Q: What does r²SCAN+rVV10 give for BaB2Se4 in Cc?
A: The vibrational free energy (50 K) is 48 meV/atom, the vibrational free energy (100 K) is 44 meV/atom, the vibrational free energy (200 K) is 24 meV/atom, the vibrational free energy (298 K) is -5 meV/atom, the vibrational free energy (600 K) is -131 meV/atom and the vibrational free energy (1000 K) is -356 meV/atom.

Task: estimate the PBEsol result for Hf8VMo in P2/m (1 + 1 superlattice).
Answer: volume 20.0 Å³/atom

Task: estimate the r²SCAN+rVV10 result for hexagonal NbN(10-10) grown on monoclinic MgGeO3(110).
Answer: shortest distance across 2.19 Å and interface dipole 0.40 eV

Task: estimate the r²SCAN+rVV10 result for Cu(IO3)(OH) in Pnma.
Answer: highest phonon frequency 3419 cm-1, highest longitudinal phonon frequency at gamma 3419 cm-1, mean phonon frequency 537 cm-1, Debye temperature of the mean phonon frequency 1030 K, widest phonon gap 2314 cm-1 and zero point energy 99.9 meV/atom